Interstitial Ge in cubic inverse perovskite Ca3GeO was studied in r2SCAN with HSE06 band edges (remark: further charges may be stable), where its unpaired electron number in the q = -1 state equals 1 and its unpaired electron number in the q = -2 state equals 0.00.

Within r2SCAN+D3(BJ), La4AsPI4 in C2/m, no. 12 is found to have a lowest zone-centre optic mode frequency (negative when imaginary) of 55.35 1/cm.

Within r²SCAN, MnFePt6 in P4/mmm is found to have an Im ε_inter at ħω = 3 eV of 20 and an Im ε_inter at ħω = 5 eV of 5.7.

The 119Sn Mössbauer spectrum of SnGa5Mg7 in Imm2, no. 44 was studied in r²SCAN, where its Sn Mössbauer isomer shift with respect to CaSnO3 or SnO2 equals 2.73 mm/s, its ΔE_Q(Sn) equals -0.47 mm/s, its main component V_zz of the EFG tensor at Sn equals 5.64 ×10²¹ V/m² and its asymmetry parameter of the electric field gradient at Sn equals 0.08.